First-principles data

PET-MAD-S 1.6 (machine-learned potential) run on trigonal In2Al5BN8 (P3m1) finished: unit cell volume (16 atoms) = 177.8 Å³, volume per atom = 11.11 Å³